Simulation summary

InGaZnO4 in P2/m, Al on Ga's site next to a vacancy of In, an ordered alloy / DFT (r2SCAN) (remark: Al_Ga–v_In(-2) can rearrange into a lower defect; Al_Ga–v_In can rearrange into a lower defect) / binding energy of the complex for (Al_{Ga}-V_{In})²⁻ formed from Al_{Ga}⁰ + V_{In}²⁻ (energy released on pairing) 0.00 eV
CaMgOS in Pca21 / DFT (r2SCAN) / average Bader charge of Ca 1.54 e / average Bader charge of Mg 1.72 e / average Bader charge of O -1.69 e / average Bader charge of S -1.56 e
Si2N2O in Cmc21, B on Si's site next to a vacancy of N / DFT (r2SCAN) (remark: B_Si–v_N can rearrange into a lower defect) / metastable charge-state transition level (0/+) referenced to the VBM 0.08 eV / metastable charge-state transition level (−/0) referenced to the VBM 4.67 eV / metastable charge-state transition level (2−/−) referenced to the VBM 4.59 eV
GeAsP in No. 5, at 600 K / r²SCAN+rVV10 / cubic force at classical thermal amplitudes (% of harmonic) 22 / four-phonon scattering as a percentage of all scattering of heat-carrying phonons 11 / coherences' conductivity κ_C as a percentage of total lattice thermal conductivity 1
CaY2Co4Ga2 in C2/m / DFT (r2SCAN) / enthalpy of formation -0.28 eV/atom
PbBi₂Po₂S₂ in No. 166, at 300 K / r²SCAN+rVV10 / phononic part of the thermal conductivity for heat flow along the crystallographic a axis 1.3 W/mK / lattice thermal conductivity κ_l in the b direction 1.3 W/mK
ordered Li₂Hg₀.₂₅Cd₀.₇₅S₂ in No. 35 / hybrid DFT (HSE06) / calculated energy gap 2.76 eV
Na4CdZnSi4O12 in C2 / DFT (r2SCAN) / average volume per atom 13.2 Å³/atom
Bi₄(BO₃)₄(O₂) in No. 2 / hybrid DFT (HSE06) / calculated smallest direct gap 1.86 eV / calculated energy gap including spin-orbit interaction 1.64 eV
BaPbMnO₄ in No. 107 / MACE-MPA-0 (machine-learned potential) / average volume per atom 15.1 Å³/atom
Mg₃₁NiO₃₂ in No. 221, at 600 K / r²SCAN+U / frequency ω at which the normalized cumulative κ_L reaches 50% 78 cm^-1 / frequency ω at which the normalized cumulative κ_L reaches 90% 359 cm^-1
TeS₂ in No. 164, no spin / r²SCAN+rVV10 / average volume per atom 24.5 Å³/atom